{"formula": "ZrMoP", "sg": "P-62m", "xc": "DFT-r2SCAN", "ρ_calc [g/cm^3]": 7.57, "energy above the lowest-energy combination of other phases [meV/atom]": -35, "E_coh [eV atom⁻¹]": 5.98, "D(EF) [per eV per atom]": 0.38}
{"formula": "Cd2SeS", "sg": "P-4m2", "xc": "r²SCAN+rVV10", "ρ_calc [g/cm^3]": 5.23, "energy above the lowest-energy combination of other phases [meV/atom]": 7, "E_coh [eV atom⁻¹]": 2.86}
{"formula": "NbSe3", "sg": "P2_1/m", "case": "spin-unpolarized", "xc": "r²SCAN+rVV10", "ρ_calc [g/cm^3]": 6.11, "E_coh [eV atom⁻¹]": 4.42, "D(EF) [per eV per atom]": 0.461, "expt.": "NbSe3 (monoclinic, Pm): density = 6.406 g/cm³"}
{"formula": "MgHf6B8C3", "sg": "P-3m1", "xc": "r²SCAN+rVV10", "ρ_calc [g/cm^3]": 10.46, "energy above the lowest-energy combination of other phases [meV/atom]": 141, "E_coh [eV atom⁻¹]": 7.26, "D(EF) [per eV per atom]": 0.08}
{"formula": "NdPtGa3", "sg": "I-4m2", "xc": "DFT-r2SCAN", "ρ_calc [g/cm^3]": 9.64, "energy above the lowest-energy combination of other phases [meV/atom]": 79, "D(EF) [per eV per atom]": 0.38}
{"formula": "Ba5Bi2O2", "sg": "Pnma", "xc": "r²SCAN+rVV10", "ρ_calc [g/cm^3]": 5.92, "energy above the lowest-energy combination of other phases [meV/atom]": 40, "E_coh [eV atom⁻¹]": 4.37}
{"formula": "Na3PaF8", "sg": "I4/mmm", "xc": "DFT-r2SCAN", "ρ_calc [g/cm^3]": 4.72, "energy above the lowest-energy combination of other phases [meV/atom]": -46, "E_coh [eV atom⁻¹]": 5.00}
{"formula": "Zr2Co3Ga", "sg": "P63/mmc", "xc": "DFT-r2SCAN", "ρ_calc [g/cm^3]": 8.09, "energy above the lowest-energy combination of other phases [meV/atom]": 45, "E_coh [eV atom⁻¹]": 5.07, "D(EF) [per eV per atom]": 0.48}